First-principles data

r2SCAN+rVV10 with HSE06 band edges gives Ni(111) on SrO-terminated SrTiO3(001) a ΦBn of 0.95 eV.